* a-Si₀.₃₁₇C₀.₆₈₃:H (18 at.% H, mass density 2.434 g cm⁻³): r2SCAN+rVV10 (remark: a learned potential made the glass; this method failed its lab check; its conductivities tend to be low) thermal conductivity (Allen-Feldman, 600 K) 1.21 W/mK
* La3IrPt2 (C2/m): r2SCAN worst-axis ρ0λ 24.1 ×10⁻¹⁶ Ω m²